Simulation summary

Hf3Zr3AgSb2 (P-62m) | TPSS (remark: doubtful: it includes the strain energy of another functional's geometry) | formation energy per atom: -0.44 eV per atom
Cd2BaP2 (I4/mmm) | HSE06 hybrid DFT | formation energy per atom: -0.60 eV per atom
AgHgSbSe2 (P21/m) | r2SCAN with spin–orbit coupling (remark: The undoped crystal's own electrons and holes change the coefficient by 10 μV/K or more up to 10¹⁸ per cm³ at 300 K, up to 10¹⁹ at 600 K and up to 10²⁰ at 900 K, and the second set's often at heavier doping and lower temperature too. Those values, of which some even have their sign reversed, hang on the gap, and on giving electrons and holes the same relaxation time. r2SCAN usually makes a gap too narrow. HSE06 gives these bands a gap of 0.33 eV) | Seebeck coefficient S (undoped, DOS scattering, 300 K): 354 uV/K | Seebeck coefficient S (undoped, DOS scattering, 600 K): 177 uV/K | Seebeck coefficient S (undoped, DOS scattering, 900 K): 83 uV/K
BaSiH6 (R-3m) | r2SCAN meta-GGA | calculated bandgap energy: 2.22 eV
Hf2Ni3PdAl2 (P-4m2) | r2SCAN meta-GGA | density of states at the Fermi energy: 0.65 per eV per atom
Ba2Pd4In3Sn (P-4m2), (101) surface plane, outermost layer Ba, subsurface PdSn and, on the other side, outermost layer Ba, subsurface PdIn | r2SCAN meta-GGA | average surface energy: 0.85 J/m² | average isotropic surface stress (positive = tensile): 0.8 N/m
Zr2CuS4 (I41/amd), gold at the copper position, 1 out of 4 | GFN1-xTB (tight binding) | density of states N(E) averaged over approximately EF ± 0.4 eV: 1.764 states/eV per atom
TlTiSbO6 (P312) | r2SCAN meta-GGA | density-of-states mass of conduction electrons: 0.31 m₀ | NC (300 K): 4.4e+18 cm^-3 | energy separation between the two lowest conduction bands: 1.42 eV | hole eff. mass: 3.8 m₀ | m*_DOS,h: 18 m₀ | 300 K effective density of valence-band states NV: 1.9e+21 cm^-3
NaSc3Br8 (Cmc21) | r2SCAN+rVV10 | hull distance: 11 meV/atom | crystal binding energy relative to isolated atoms: 3.97 eV per atom | theoretical density: 3.93 g/cm³
amorphous GeAsSbSe (atomic ratio Ge:As:Sb:Se = 9:5:5:81) | r2SCAN+rVV10 (remark: a learned potential made the glass) | average Born effective charge of As: 1.64 e | average Born effective charge of Ge: 2.45 e | average Born effective charge of Sb: 2.62 e | average Born effective charge of Se: -0.54 e
L12 FeNi3 | r2SCAN meta-GGA | C_abs/V of a small sphere in water (400–700 nm): 11 μm²/μm³ | C_abs/V of a small sphere in water (700–1350 nm): 4.0 μm²/μm³
Ba2In2O5 (Pmm2) | r2SCAN meta-GGA | highest thickness-shear piezoelectric coupling K²: 4.4 % | largest thin-film piezoelectric coefficient e31,f: 0.88 C m⁻² | maximum energy harvesting figure of merit: 5.0 GPa
NaCl-type ScSe | DFT (PBEsol) | elastic shear modulus: 44 GPa | E-modulus: 114 GPa
RbNaMgSb (P4/nmm) | r2SCAN meta-GGA | formation energy per atom: -0.45 eV per atom
CaMg14FeO16 (Pmmm) | r2SCAN+U | principal EFG component Vzz at the Ca site: -3.84 ×10²¹ V/m² | EFG asymmetry (Ca): 0.03 | abs(CQ) for Ca: 3.79 MHz | max. NQR freq. (Ca): 0.811 MHz | principal EFG component Vzz at the Fe site: 13.7 ×10²¹ V/m² | EFG asymmetry (Fe): 0.24
SrIr (P63/mmc) | r2SCAN+rVV10 | Re(ε) at 633 nm: 4.8 | imaginary dielectric function ε2(633 nm): 15
RbKAgAs (P21/m) | HSE06 hybrid DFT | calculated minimum direct band gap: 1.88 eV | calculated E_gap with SO coupling: 1.81 eV
beta-Ga2O3 (C2/m), C on O's site next to C on O's site | PBE0 (remark: C_O–C_O(+6) may not be converged; C_O–C_O(+4) may not be converged; the host may rearrange around C_O–C_O(+4); the host may rearrange around C_O–C_O(+6)) | (6+/4+) charge transition level above the VBM: 1.01 eV
Ca6Mg2O (Fm-3m), phosphorus at the oxygen position, 1 out of 4 | DFT-LDA | density of states N(E) averaged over approximately EF ± 0.4 eV: 0.841 states/eV per atom
NaCa2LaS4 (P2/m) | r2SCAN meta-GGA | CBM effective mass: 0.55 m₀
Hf2SnS2Se4 (P3m1), -2% axial strain in the [11-20] direction | HSE06+D3(BJ) | softest optical mode frequency at q = 0 (negative if unstable): 22.36 cm⁻¹
(NH4)2TiF6 (P-3m1) | r2SCAN+rVV10 | hole eff. mass (ab plane): 16 m₀ | hole effective mass along the c axis: 21 m₀
AgNaSn2Cl6 (R3) | HSE06+BSE | binding energy of the lowest zero-momentum exciton: 1.429 eV | EX (lowest bright state): 2.998 eV | 589 nm refractive index with excitonic contributions included: 2.114
kesterite Cu2ZnSiS4 (I-4) | HSE06 hybrid DFT | calculated bandgap energy: 2.98 eV [experiment: Cu2ZnSiS4 (α, orthorhombic): band gap = 3.25 eV]
4H-SiC, nitrogen–sulfur defect pair (N_{i}–S_{C}) | HSE06 hybrid DFT | (1+/1−) charge transition level above the VBM: 2.85 eV | (1+/1−) charge transition level below the CBM: 0.29 eV
La3Si6N11 (P4bm) | r2SCAN meta-GGA | hole eff. mass (ab plane): 2.0 m₀ | hole effective mass along the c axis: 1.2 m₀
Ca3AtCl5 (Cmmm) | r2SCAN+rVV10 | mean atoms-in-molecules (AIM) basin volume for Ca: 13.7 Å3 | mean atoms-in-molecules (AIM) basin volume for At: 53.6 Å3 | mean atoms-in-molecules (AIM) basin volume for Cl: 35.5 Å3
CaGa2Sb2 (R-3m), 121Sb Mössbauer spectrum | r2SCAN+rVV10 | chemical isomer shift of antimony with respect to InSb: 1.07 mm/s | Sb quadrupole coupling constant: 4.99 mm/s | principal EFG component Vzz at the Sb site: -11.4 ×10²¹ V/m² | EFG asymmetry (Sb): 0.00
NaGdPo2 (R-3m) | r2SCAN+rVV10 | conduction-band effective mass parallel to the ab plane: 0.52 m₀ | electron effective mass along c: 0.86 m₀
Ca8Pt2In (C2/m) | r2SCAN meta-GGA | mean atoms-in-molecules (AIM) basin volume for Ca: 18.8 Å3 | mean atoms-in-molecules (AIM) basin volume for Pt: 59.1 Å3 | mean atoms-in-molecules (AIM) basin volume for In: 70.8 Å3
La2TiPt3Ge4 (P-4m2) | r2SCAN meta-GGA | average partial charge on lanthanum by Bader partitioning: 1.62 e | average partial charge on titanium by Bader partitioning: 1.31 e | average partial charge on platinum by Bader partitioning: -1.32 e | average partial charge on germanium by Bader partitioning: -0.15 e
Zn8Se7S (F-43m), holes | HSE06 with spin–orbit coupling | peak thermoelectric power factor per relaxation time at 300 K: 7.2 ×10¹⁰ W/(m K² s) | peak thermoelectric power factor per relaxation time at 600 K: 24 ×10¹⁰ W/(m K² s) | peak thermoelectric power factor per relaxation time at 900 K: 42 ×10¹⁰ W/(m K² s)